DFT results

CaPbCu2F8 (space group I-4) by r2SCAN+U -> mean Bader basin volume V$_{Bader}$ of Ca 11.3 Å³, mean Bader basin volume V$_{Bader}$ of Pb 19.4 Å³, mean Bader basin volume V$_{Bader}$ of Cu 11.6 Å³, mean Bader basin volume V$_{Bader}$ of F 14.0 Å³
MgIn$_{2}$Bi$_{2}$ (space group Cm) by r2SCAN+rVV10 -> number of 5s electrons per indium atom in filled states 1.4, normalized first moment of the occupied In 5s projected density of states about E$_{F}$ -4.95 eV, number of 5p electrons per indium atom in filled states 1.7, number of 6s electrons per bismuth atom in filled states 1.8, normalized first moment of the occupied Bi 6s projected density of states about E$_{F}$ -11.00 eV, number of 6p electrons per bismuth atom in filled states 3.7
Fm-3m Pd(100) on P4/nmm AgLaOS(102) by r2SCAN+rVV10 with HSE06 band edges (remark: this method failed a lab check: a barrier's change between two metals on one substrate) -> Schottky barrier to the conduction band 1.27 eV, Schottky barrier to the valence band 1.12 eV
LaRh$_{4}$Sn (space group F-43m) by r²SCAN -> free-carrier plasma energy without interband screening 3.35 eV, lowest plasmon energy 10.37 eV, −ε$_{1}$/ε$_{2}$ at 633 nm 0.66, absorptance averaged over the solar spectrum in the opaque limit 34 %, visible light transmission (VLT) through a 10 nm film 20 %, mean imaginary dielectric constant ε₂ due to interband transitions at wavelengths of 800 to 2500 nm 58
vanadium(III) sulfide (V$_{2}$S$_{3}$) (space group P-1), (11-1) surface plane, terminated by 3 S, with 4 V beneath by r²SCAN -> γ$_{surf}$ 0.62 J/m2
CsLaBeSe$_{3}$ (space group Cmcm) by r2SCAN+SOC -> SOC-induced valence-band spin splitting 0.00 meV, spin-splitting parameter α of the valence band 0.00 eV Å, spin splitting of the conduction band 0.00 meV, conduction-band spin-splitting constant α 0.00 eV Å
W$_{5}$Mo$_{5}$Ge$_{6}$ (space group P1), neutral tungsten-on-molybdenum antisite (6-fold site), 32-atom supercell by r²SCAN -> mean radial displacement of the defect's first coordination shell (positive outward) 0.011 Å, max. displacement of host atoms 0.017 Å
Ba2CaCu2HgO6 (space group P4/mmm), at 300 K by r²SCAN -> 3rd-order/2nd-order force ratio in percent for thermal displacements with classical statistics 22, percentage contribution of four-phonon processes to the scattering of heat-carrying phonons 10, off-diagonal contribution to lattice thermal conductivity in percent 9
Ti8C3ON3 (space group R-3m) by r²SCAN -> Ti 3d projected DOS at the Fermi level (states/eV per Ti atom) 0.95, C 2p projected DOS at the Fermi level (states/eV per C atom) 0.11, O 2p projected DOS at the Fermi level (states/eV per O atom) 0.068, N 2p projected DOS at the Fermi level (states/eV per N atom) 0.14
aluminum nitride (AlN) (space group F-43m), nitrogen-on-aluminum antisite by r2SCAN with HSE06 band edges -> no-phonon line energy for hole trapping by the defect in charge state 0 2.40 eV, reorganisation energy λ for hole capture by a centre of charge 0 1.20 eV, ⟨ħω⟩ (h⁺ capture, initial q = 0) 46 meV, lower bound on the Huang–Rhys factor S for hole capture in charge state 0 25.8, classical barrier for nonradiative hole capture in charge state 0 0.30 eV, peak emission energy E$_{em}$ for hole capture at charge 0 (if radiative) 1.20 eV
Mg$_{14}$NiCrO$_{16}$ (space group Pmmm) by HSE06 -> theoretical E$_{g}$ 2.50 eV
ML WS$_{2}$ contacted by Al(111) by r2SCAN+rVV10 -> unrelaxed W$_{sep}$ 0.371 J/m2, vertical distance between the monolayer and the surface 3.359 Å, contact work function 4.156 eV, E$_{vac}$(with sheet) − E$_{vac}$(without sheet) 0.213 eV